First-principles data

According to PBEsol, cubic Ba$_4$Te$_3$Se (space group Im$\bar{3}$m, no. 229) has a unit cell volume of 559.1 Å³ and a number of atoms in the cell of 16.
According to PBEsol, trigonal Ca$_2$Au$_2$PSb (space group P3m1, no. 156) has a unit cell volume of 134.1 Å³ and a number of formula units Z of 1.